First-principles data

r2SCAN+rVV10 shifted to the HSE06 gap run on PN4H8I (No. 125) finished: refractive index at long wavelengths = 1.68, electronic permittivity = 2.83, refractive index at 589 nm = 1.71, birefringence at long wavelengths = 0.074, birefringence at 589 nm = 0.077, Abbe number = 37
r2SCAN+U+rVV10 shifted to the HSE06 gap run on Fe(SO4)2 (C2/m) finished: refractive index at long wavelengths = 2.05, electronic permittivity = 4.20, refractive index at 589 nm = 2.60, birefringence at long wavelengths = 0.753, birefringence at 589 nm = 1.740, onset of direct absorption at 1 per μm = 1.89 eV
r2SCAN+rVV10 shifted to the HSE06 gap run on C9H10Br2O (P-1) finished: refractive index at long wavelengths = 1.80, electronic permittivity = 3.23, refractive index at 589 nm = 1.85, birefringence at long wavelengths = 0.241, birefringence at 589 nm = 0.289, Abbe number = 21
r2SCAN+rVV10 shifted to the HSE06 gap run on RaCuCmS3 (No. 63) finished: refractive index at long wavelengths = 2.47, electronic permittivity = 6.10, refractive index at 589 nm = 2.63, birefringence at long wavelengths = 0.108, birefringence at 589 nm = 0.137, onset of direct absorption at 1 per μm = 2.82 eV
r2SCAN+rVV10 shifted to the HSE06 gap run on Tl2MnZr2Se6 (No. 12) finished: refractive index at long wavelengths = 3.10, electronic permittivity = 9.62, refractive index at 589 nm = 3.44, birefringence at long wavelengths = 0.073, birefringence at 589 nm = 0.420, onset of direct absorption at 1 per μm = 1.60 eV
r2SCAN+U+rVV10 shifted to the HSE06 gap run on FeZrBr7 (No. 7) finished: refractive index at long wavelengths = 1.98, electronic permittivity = 3.93, refractive index at 589 nm = 2.12, birefringence at long wavelengths = 0.069, birefringence at 589 nm = 0.106, onset of direct absorption at 1 per μm = 2.75 eV
r2SCAN shifted to the HSE06 gap run on SrGe2O5 (No. 15) finished: refractive index at long wavelengths = 1.83, electronic permittivity = 3.36, refractive index at 589 nm = 1.86, birefringence at long wavelengths = 0.035, birefringence at 589 nm = 0.037, Abbe number = 47
r2SCAN+rVV10 shifted to the HSE06 gap run on Ba2HI2Cl (No. 115) finished: refractive index at long wavelengths = 1.98, electronic permittivity = 3.93, refractive index at 589 nm = 2.04, birefringence at long wavelengths = 0.008, birefringence at 589 nm = 0.006, Abbe number = 23
r2SCAN+rVV10 shifted to the HSE06 gap run on Ag(NH3)I (No. 11) finished: refractive index at long wavelengths = 2.01, electronic permittivity = 4.05, refractive index at 589 nm = 2.08, birefringence at long wavelengths = 0.116, birefringence at 589 nm = 0.141, Abbe number = 20
r2SCAN shifted to the HSE06 gap run on MgMn2Se3 (No. 71) finished: refractive index at long wavelengths = 2.69, electronic permittivity = 7.25, refractive index at 589 nm = 2.90, birefringence at long wavelengths = 0.038, birefringence at 589 nm = 0.064, onset of direct absorption at 1 per μm = 2.88 eV
r2SCAN+U shifted to the HSE06 gap run on MgNi2WO6 (No. 146) finished: refractive index at long wavelengths = 2.17, electronic permittivity = 4.69, refractive index at 589 nm = 2.25, birefringence at long wavelengths = 0.018, birefringence at 589 nm = 0.017, Abbe number = 19
r2SCAN shifted to the HSE06 gap run on KAgBeF5 (No. 15) finished: refractive index at long wavelengths = 1.62, electronic permittivity = 2.61, refractive index at 589 nm = 1.72, birefringence at long wavelengths = 0.367, birefringence at 589 nm = 0.582, onset of direct absorption at 1 per μm = 3.04 eV